r2SCAN predicts that LaAgAs₂ (Fmm2, no. 42) has an arsenic 4s band centre (filled states only, Fermi level at zero) of -10.49 eV, a number of electrons in occupied 4p states per As atom of 3.7 and an arsenic 4p band centre (filled states only, Fermi level at zero) of -2.52 eV.

r²SCAN+rVV10 gives GaZr₂Te₄ (P2/m, no. 10) a tellurium 5s band centre (filled states only, Fermi level at zero) of -11.56 eV, a number of electrons in occupied 5p states per Te atom of 4.4 and a tellurium 5p band centre (filled states only, Fermi level at zero) of -3.13 eV.

r²SCAN+rVV10 gives Ba₂MnScSe₅ (Cmc2₁, no. 36) a selenium 4p band centre (filled states only, Fermi level at zero) of -1.99 eV.

r²SCAN+rVV10 predicts that RbPtUSe3 (Cmcm) has a uranium 5f band centre (filled states only, Fermi level at zero) of -0.79 eV, a number of electrons in occupied 4p states per Se atom of 4.4 and a selenium 4p band centre (filled states only, Fermi level at zero) of -3.20 eV.